V7Ti2Ga7O32 in P1 by r2SCAN -> unit cell volume 471.4 Å³, number of atoms in the cell 48, volume per atom 9.820 Å³
Ga2ZnS4 in P-42m by PBEsol -> unit cell volume (7 atoms) 141.3 Å³, volume per atom 20.18 Å³
Ti4Hf2CN3 in C2 by r2SCAN+SOC -> unit cell volume 250.2 Å³, number of formula units Z 2, volume per atom 12.51 Å³
CSi11 in P3m1 by PBEsol -> unit cell volume 221.0 Å³, number of formula units Z 1, volume per atom 18.42 Å³
In3Sc6Cd2Mg in C2/m by r2SCAN -> unit cell volume (24 atoms) 532.5 Å³, volume per atom 22.19 Å³
ordered InSb0.25As0.75 in P-43m by WC -> unit cell volume (8 atoms) 242.5 Å³
β-TaNO in P21/c by r2SCAN -> unit cell volume (Z = 4) 128.0 Å³
In2Na6As3P in Cm by PET-OMat-S (machine-learned potential) -> unit cell volume 646.7 Å³, number of formula units Z 2, volume per atom 26.95 Å³
NbMgSc3P5 in P63mc by r2SCAN -> unit cell volume (Z = 2) 364.4 Å³, volume per atom 18.22 Å³
VW2Al3 in P4/mmm by LDA -> unit cell volume (Z = 1) 86.36 Å³
ZrNbV2Ge2 in P4mm by r2SCAN -> unit cell volume (6 atoms) 96.90 Å³
NiZn2Li3Na3O6 in P31m by PET-OMat-S (machine-learned potential) -> unit cell volume 167.9 Å³, number of formula units Z 1